Computed values

Q: What does DFT (r2SCAN) give for the 119Sn nuclear gamma resonance (NGR) spectrum of calcium platinum tin germanide Ca2Pt4SnGe3 in #115?
A: The isomer shift (IS) at the Sn site relative to CaSnO3 or SnO2 is 1.64 mm/s, the Mössbauer quadrupole splitting of tin is 1.10 mm/s, the electric field gradient Vzz at Sn is -13.2 ×10²¹ V/m² and the ηQ(Sn) is 0.00.

Q: What does r2SCAN+rVV10 give for the 119Sn nuclear gamma resonance (NGR) spectrum of SnTlPS4 in #33?
A: The isomer shift (IS) at the Sn site relative to CaSnO3 or SnO2 is 3.83 mm/s, the Mössbauer quadrupole splitting of tin is 0.60 mm/s, the electric field gradient Vzz at Sn is -7.15 ×10²¹ V/m² and the ηQ(Sn) is 0.30.

Q: What does DFT (r2SCAN) give for the 119Sn nuclear gamma resonance (NGR) spectrum of lithium hexafluorostannate in #136?
A: The isomer shift (IS) at the Sn site relative to CaSnO3 or SnO2 is -0.29 mm/s, the Mössbauer quadrupole splitting of tin is 0.36 mm/s, the electric field gradient Vzz at Sn is -4.26 ×10²¹ V/m² and the ηQ(Sn) is 0.43.

Q: What does r2SCAN+rVV10 give for the 119Sn Mössbauer spectrum of ZrSnPo in P4/nmm?
A: The isomer shift (IS) at the Sn site relative to CaSnO3 or SnO2 is 1.86 mm/s, the Mössbauer quadrupole splitting of tin is 1.64 mm/s, the electric field gradient Vzz at Sn is -19.8 ×10²¹ V/m² and the ηQ(Sn) is 0.00.

Task: estimate the DFT (r2SCAN) result for the 119Sn nuclear gamma resonance (NGR) spectrum of niobium aluminum tin carbide Nb4AlSnC2 in #187.
Answer: isomer shift (IS) at the Sn site relative to CaSnO3 or SnO2 1.92 mm/s, Mössbauer quadrupole splitting of tin 2.13 mm/s, electric field gradient Vzz at Sn -25.7 ×10²¹ V/m² and ηQ(Sn) 0.00

Task: estimate the r2SCAN+rVV10 result for the 119Sn Mössbauer spectrum of PbSnSe2 in P4/mmm.
Answer: isomer shift (IS) at the Sn site relative to CaSnO3 or SnO2 3.72 mm/s and ηQ(Sn) 0.00

Task: estimate the DFT (r2SCAN) result for the 119Sn nuclear gamma resonance (NGR) spectrum of Sr-Pd-Sn compound Sr2Pd2Sn in #15.
Answer: isomer shift (IS) at the Sn site relative to CaSnO3 or SnO2 1.80 mm/s, Mössbauer quadrupole splitting of tin -0.10 mm/s, electric field gradient Vzz at Sn 1.07 ×10²¹ V/m² and ηQ(Sn) 0.70

Task: estimate the DFT (r2SCAN) result for the 119Sn nuclear gamma resonance (NGR) spectrum of lanthanum copper tin sulfide La3CuSnS7 in #173.
Answer: isomer shift (IS) at the Sn site relative to CaSnO3 or SnO2 1.32 mm/s, Mössbauer quadrupole splitting of tin 0.27 mm/s, electric field gradient Vzz at Sn -3.29 ×10²¹ V/m² and ηQ(Sn) 0.00

Task: estimate the DFT (r2SCAN) result for the 119Sn nuclear gamma resonance (NGR) spectrum of Sn2Al2GaRhSc3 in #38.
Answer: isomer shift (IS) at the Sn site relative to CaSnO3 or SnO2 1.72 mm/s, Mössbauer quadrupole splitting of tin 0.95 mm/s, electric field gradient Vzz at Sn -11.0 ×10²¹ V/m² and ηQ(Sn) 0.44

Q: What does DFT (r2SCAN) give for the 119Sn Mössbauer spectrum of Co2CuSnGe in Pmma?
A: The isomer shift (IS) at the Sn site relative to CaSnO3 or SnO2 is 1.57 mm/s, the Mössbauer quadrupole splitting of tin is 1.58 mm/s, the electric field gradient Vzz at Sn is -18.6 ×10²¹ V/m² and the ηQ(Sn) is 0.38.

Task: estimate the r2SCAN+rVV10 result for the 119Sn nuclear gamma resonance (NGR) spectrum of yttrium silver tin chloride YAg2SnCl8 in #10.
Answer: isomer shift (IS) at the Sn site relative to CaSnO3 or SnO2 2.98 mm/s, Mössbauer quadrupole splitting of tin 0.63 mm/s, electric field gradient Vzz at Sn -7.23 ×10²¹ V/m² and ηQ(Sn) 0.56

Task: estimate the DFT (r2SCAN) result for the 119Sn nuclear gamma resonance (NGR) spectrum of cesium sodium tin fluoride CsNaSnF6 in #149.
Answer: isomer shift (IS) at the Sn site relative to CaSnO3 or SnO2 -0.25 mm/s, Mössbauer quadrupole splitting of tin -0.09 mm/s, electric field gradient Vzz at Sn 1.08 ×10²¹ V/m² and ηQ(Sn) 0.00

Q: What does DFT (r2SCAN) give for the 119Sn nuclear gamma resonance (NGR) spectrum of Zr-Ga-Sn compound Zr2GaSn in #11?
A: The isomer shift (IS) at the Sn site relative to CaSnO3 or SnO2 is 1.70 mm/s, the Mössbauer quadrupole splitting of tin is 0.57 mm/s, the electric field gradient Vzz at Sn is -6.73 ×10²¹ V/m² and the ηQ(Sn) is 0.38.

Q: What does DFT (r2SCAN) give for the 119Sn nuclear gamma resonance (NGR) spectrum of SnCu2SeS2 in #36?
A: The isomer shift (IS) at the Sn site relative to CaSnO3 or SnO2 is 1.85 mm/s, the Mössbauer quadrupole splitting of tin is 0.88 mm/s, the electric field gradient Vzz at Sn is -9.84 ×10²¹ V/m² and the ηQ(Sn) is 0.71.

Task: estimate the DFT (r2SCAN) result for the 119Sn nuclear gamma resonance (NGR) spectrum of lithium tin arsenide Li5SnAs3 in #15.
Answer: isomer shift (IS) at the Sn site relative to CaSnO3 or SnO2 1.88 mm/s, Mössbauer quadrupole splitting of tin 1.25 mm/s, electric field gradient Vzz at Sn -13.5 ×10²¹ V/m² and ηQ(Sn) 0.89

Task: estimate the DFT (r2SCAN) result for the 119Sn nuclear gamma resonance (NGR) spectrum of Pd-Pt-Sn compound PdPt5Sn2 in #55.
Answer: isomer shift (IS) at the Sn site relative to CaSnO3 or SnO2 1.46 mm/s, Mössbauer quadrupole splitting of tin 0.01 mm/s, electric field gradient Vzz at Sn -0.079 ×10²¹ V/m² and ηQ(Sn) 0.58